r2SCAN+rVV10 gives Au(100) (Fm-3m)/LaSF(001) (P4/nmm), lattice match 2 (remark: this method failed a lab check: work of separation) a work of separation of 0.965 J/m².
DFT (r2SCAN) predicts that Y6ZnS4 (Cmcm) has a volume of 23 Å³ per atom.
DFT (LDA) predicts that Ti3Ru (Immm) has a bulk modulus of 168 GPa.
DFT (r2SCAN) gives a (10-11)-oriented surface of CuHPO4 (R-3) (outermost layer CuHO2, subsurface O and O) a moment within spheres of topmost atoms (Cu) of 0.58 μB.
DFT (r2SCAN) gives NaTa3O8 (Ibam) a nearest neighbours (Ta–O) of 1.93 Å and a nearest neighbours (Na–O) of 2.52 Å.
DFT (r2SCAN) predicts that FeNiP6 (C2/m) has a sunlight absorbed by an opaque piece of 54 %, a daylight through a 10 nm film of 22 %, a width of hyperbolic range of 0.00 eV and a mean interband ε2 from 800 to 2500 nm of 4.4.
DFT (r2SCAN) gives La16Al15SbO48 (R3) a shear modulus of 104 GPa and a Young's modulus of 263 GPa.
r2SCAN+U predicts that Fe4B6O12S (Cm) has a net moment of 0.0 μB per atom.
r2SCAN+U gives KTl2MoF6 (Fm-3m) a net moment of 0.3 μB per atom.
PET-OMat-S (machine-learned potential) predicts that a (001)-oriented surface of CeAgSi2 (Cmcm) (8.3 Å film) has a surface energy of 1.1 J/m².
DFT (r2SCAN) gives CrNi3As4 (P2/m) a states at the Fermi level of 0.44 per eV per atom.
DFT (r2SCAN) predicts that FeNi5Al2 (Pbam) has a mean Bader charge (Fe) of 0.21 e, a mean Bader charge (Ni) of -0.83 e and a mean Bader charge (Al) of 1.96 e.
r2SCAN with HSE06 band edges gives V_As in orthorhombic As2O5 (site 4a at 0.12 0.65 0.9, in equilibrium with the phases into which the crystal would decompose) (remark: further charges may be stable) a formation energy with Fermi level at valence band top (charge +1) of 6.60 eV, a formation energy with Fermi level at valence band top (charge 0) of 8.39 eV, a formation energy with Fermi level at valence band top (charge -1) of 10.81 eV, a formation energy with Fermi level at valence band top (charge -2) of 14.01 eV, a formation energy with Fermi level at valence band top (charge -3) of 16.77 eV and a formation energy with Fermi level at valence band top (charge -4) of 20.17 eV.
r2SCAN+rVV10 gives C18H16N2 (P-1) a gap slope with pressure of -132 meV/GPa, a calculated gap slope with log volume of 1.63 eV, a calculated least direct gap slope with log volume of 0.98 eV and a hydrostatic bulk modulus of 12.4 GPa.
r2SCAN+rVV10 gives amorphous Ge15P10Se40Te35 (remark: a learned potential made the glass; this method failed its lab check; its conductivities tend to be low) a Allen-Feldman thermal conductivity (100 K) of 0.115 W/(m K), a Allen-Feldman thermal conductivity (150 K) of 0.120 W/(m K), a Allen-Feldman thermal conductivity (200 K) of 0.122 W/(m K), a Allen-Feldman thermal conductivity (250 K) of 0.123 W/(m K), a Allen-Feldman thermal conductivity (400 K) of 0.124 W/(m K) and a Allen-Feldman thermal conductivity (500 K) of 0.124 W/(m K).
DFT (r2SCAN) predicts that Sr2Pt3AuGa4 (P-4m2) has a mean Bader basin volume (Sr) of 18.0 Å³, a mean Bader basin volume (Pt) of 26.9 Å³, a mean Bader basin volume (Au) of 24.1 Å³ and a mean Bader basin volume (Ga) of 15.3 Å³.
hybrid DFT (HSE06) predicts that the (10-11) surface of La5Si3O13 (P63/m) (ending in half a plane of O over La, O, half a plane of O and LaSiO, from the bulk band edges) has a surface electron affinity of 2.0 eV.
DFT (r2SCAN) predicts that Ba5GeN2 (Pm) has a density of 4.56 g/cm³, an energy above competing phases of 71 meV/atom, a cohesive energy of 3.52 eV/atom and a states at Fermi level of 0.43 per eV per atom.
HISS predicts that Hf2ZrVN4 (Pmmm) (at 3 GPa) has a net moment of 0.3 μB per atom.
DFT (r2SCAN) gives YSc2Pd2 (P4/mbm) a permittivity at 633 nm (ε1) of -3.8 and a permittivity at 633 nm (ε2) of 13.
PET-MAD-S 1.6 (machine-learned potential) predicts that Al2S2Se (I41md) has a lowest optical phonon at the zone centre (negative if imaginary) of 65.92 cm⁻¹, a mean lattice thermal conductivity at 300 K of 5.248 W/(m K), a lattice thermal conductivity across the c axis at 300 K of 5.002 W/(m K), a lattice thermal conductivity along the c axis at 300 K of 5.740 W/(m K) and a mean lattice thermal conductivity at 300 K with a single isotope of each element of 5.339 W/(m K).
DFT (r2SCAN) predicts that Nb6NiGa (Pm-3) has a volume of 17 Å³ per atom.
DFT (r2SCAN) gives BiPtScO6 (P42nm) a vibrational free energy (50 K) of 67 meV/atom, a vibrational free energy (100 K) of 66 meV/atom, a vibrational free energy (200 K) of 57 meV/atom, a vibrational free energy (298 K) of 41 meV/atom, a vibrational free energy (600 K) of -45 meV/atom and a vibrational free energy (1000 K) of -213 meV/atom.
r2SCAN shifted to the HSE06 gap gives CaInTaO5 (C2/c) a refractive index at 589 nm (nearly perpendicular to the bc plane) of 1.92, a refractive index at 589 nm (along b) of 1.95 and a refractive index at 589 nm (at 3° from c) of 1.96.
DFT (r2SCAN) gives Li3Mg4In (R-3m) a volume of 20 Å³ per atom.
r2SCAN+SOC gives Cs2CaGeBr6 (Fm-3m) a valence spin splitting of 0.00 meV, a valence spin splitting coefficient α of 0.00 eV Å, a conduction spin splitting of 0.00 meV and a conduction spin splitting coefficient α of 0.00 eV Å.
DFT (r2SCAN) gives SrCo5As3 (Cmcm) a net moment of 0.0 μB per atom.
r2SCAN+rVV10 gives CsLi2PuBr6 (R3) a site moments (Pu) of 4.81 μB.
r2SCAN+rVV10 predicts that a (100)-oriented surface of C2H10F10N2Np2 (C2/c) (outermost layer F, subsurface 2 F, from the bulk band edges) has a surface electron affinity of 5.3 eV.
rSCAN predicts that AgScInAl (Pmmm) (-0.75% uniaxial strain along [010]) has a density of states within about 0.2 eV of the Fermi level of 0.495 states/eV per atom and a mean Fermi velocity of 6.504 10⁵ m/s.
DFT (r2SCAN) predicts that YMn4S8 (R-3m) has a mean Bader charge (Y) of 2.05 e, a mean Bader charge (Mn) of 1.34 e and a mean Bader charge (S) of -0.93 e.
r2SCAN+rVV10 gives BiCl (C2/m) a mean Bader basin volume (Bi) of 31.6 Å³ and a mean Bader basin volume (Cl) of 30.6 Å³.